First-principles data

NiSb(0001)/HfSiO4(100) interface; r²SCAN+rVV10; minimum atom–atom distance between film and substrate 1.86 Å
NbTe2(20-1)/CaZn2As2(0001) interface; r²SCAN+rVV10; minimum atom–atom distance between film and substrate 2.77 Å; interfacial dipole shift 0.41 eV
Fd-3m Bi2Sn2O7(110) on Cc Cu2GeS3(010); r²SCAN+rVV10; minimum atom–atom distance between film and substrate 1.78 Å
Ti2O(0001)/SrZnO2(001) interface; r²SCAN+rVV10; minimum atom–atom distance between film and substrate 1.92 Å; interfacial dipole shift 1.49 eV